DFT results

[DFT (r2SCAN)] strontium magnesium silicide SrMg₃Si₂ [No. 224]: volume of the conventional unit cell (Z = 2) = 310.0 Å³
[rev-vdW-DF2] AlSI [No. 29]: volume of the conventional unit cell (Z = 4) = 367.2 Å³, volume per atom = 30.60 Å³
[hybrid DFT (HSE06)] AcRhH6 [R-3m]: volume of the conventional unit cell (hexagonal axes, 24 atoms) = 239.9 Å³
[DFT (r2SCAN)] potassium gold mercury oxide K₆Au₂HgO [No. 12]: volume of the conventional unit cell (Z = 2) = 679.6 Å³
[PBE+D3(BJ)] sphalerite (zinc sulfide): volume of the conventional unit cell (8 atoms) = 159.4 Å³
[DFT (PBEsol)] Rb2K3Cl5 [C2/m]: volume of the conventional unit cell = 545.0 Å³, number of formula units Z = 2, volume per atom = 27.25 Å³
[DFT (r2SCAN)] CoVO4 [Fmm2]: volume of the conventional unit cell = 518.9 Å³, number of atoms in the cell = 48
[DFT (r2SCAN)] TlNb2CTe2 [P-3m1]: volume of the conventional unit cell = 129.8 Å³, number of atoms in the cell = 6
[DFT (r2SCAN)] copper chromium disulfide [No. 160]: volume of the conventional unit cell (hexagonal axes, 12 atoms) = 196.1 Å³
[DFT (r2SCAN)] Mg2IrCu [Fm-3m]: volume of the conventional unit cell = 237.1 Å³, number of atoms in the cell = 16
[DFT (r2SCAN)] titanium palladium silicide Ti₂PdSi₂ [No. 71]: volume of the conventional unit cell (Z = 2) = 149.2 Å³
[DFT (r2SCAN)] strontium magnesium germanide SrMgGe [No. 62]: volume of the conventional unit cell (12 atoms) = 309.1 Å³